{"compound": "flinkite (Mn3(AsO4)(OH)4)", "method": "r²SCAN+U", "Neel temperature [K]": 33, "mean field temperature [K]": 55, "Curie Weiss temperature [K]": -15, "magnon bandwidth [meV]": 9.1, "fastest magnon speed [km/s]": 1.9, "slowest magnon speed [km/s]": 0.94}
{"compound": "C6H6Br3N", "space_group": "P21/m", "method": "r²SCAN+rVV10", "nearest neighbours (H–N) [Å]": 1.03, "nearest neighbours (C–H) [Å]": 1.08, "nearest neighbours (C–C) [Å]": 1.39, "nearest neighbours (C–Br) [Å]": 1.89, "nearest neighbours (H–Br) [Å]": 2.18}
{"compound": "Mn4GaSiC2", "space_group": "P-6m2", "method": "r²SCAN", "mean interband ε2 from 800 to 2500 nm": 29}
{"compound": "BaZrSi2O7", "space_group": "P21/c", "system": "at 300 K", "method": "r²SCAN", "lattice thermal conductivity within one 100 nm grain (a) [W/(m K)]": 2.3, "lattice thermal conductivity within one 100 nm grain (b) [W/(m K)]": 2.0, "lattice thermal conductivity within one 100 nm grain (c) [W/(m K)]": 2.3}